[r²SCAN+U] Ca2 Cr1 Mn1 O6 (P-1, No. 2), Cr and Mn on each other's sites, charge: 0: formation energy of a close antisite pair = -0.01 eV
[r²SCAN] L10 FePt, Fe and Pt on each other's sites, charge: 0: formation energy of a close antisite pair = 0.88 eV
[r²SCAN+rVV10] chalcopyrite ZnSnAs2, Sn and Zn on each other's sites, charge: 0: formation energy of a close antisite pair = 0.66 eV
[r²SCAN] Ca2Cu2Ag (C2/c), Ag and Cu on each other's sites, charge: 0: formation energy of a close antisite pair = 0.10 eV
[r²SCAN+rVV10] Se7 Sn5 (C2/m, No. 12), Se and Sn on each other's sites, charge: 0: formation energy of a close antisite pair = 1.93 eV
[r²SCAN] Pd1 Si3 Sr1 (I4mm, No. 107), Pd and Si on each other's sites, charge: 0: formation energy of a close antisite pair = 0.38 eV
[r²SCAN+rVV10] ordered W0.5Mo0.5Se2 (P-6m2, No. 187), Mo and W on each other's sites, charge: 0: formation energy of a close antisite pair = -0.03 eV
[r²SCAN] beta-HgCrO4, Cr and Hg on each other's sites, charge: 0 (remark: ends as another defect, in which an exchanged atom lies far from the site that it was given): formation energy of a close antisite pair = 3.80 eV
[r²SCAN] B2 In2 Ir5 Zn1 (P4/mbm, No. 127), In and Zn on each other's sites, charge: 0: formation energy of a close antisite pair = 0.25 eV
[r²SCAN+rVV10] Ba1 S4 Y2 (Pnma, No. 62), Ba and Y on each other's sites, charge: 0: formation energy of a close antisite pair = 2.20 eV
[r²SCAN] S3 Ta2 (P6322, No. 182), S and Ta on each other's sites, charge: 0 (remark: ends as another defect, in which an exchanged atom lies far from the site that it was given): formation energy of a close antisite pair = 3.57 eV
[r²SCAN] Nb1 Rh1 (Pmma, No. 51), Nb and Rh on each other's sites, charge: 0: formation energy of a close antisite pair = 0.89 eV